Computed values

Crystal & Symmetry & Theory & Calculated onset above band gap [eV] & Onset of direct absorption at 10 per μm [eV] & Direct absorption at 589 nm [per μm] & Efficiency of an ideal solar cell 0.5 μm thick by direct absorption [%] \\
\hline
C7H7NS4W & P-1 & r2SCAN+rVV10 shifted to the HSE06 gap & 0.09 & 3.12 & 0.00 & 14.1 \\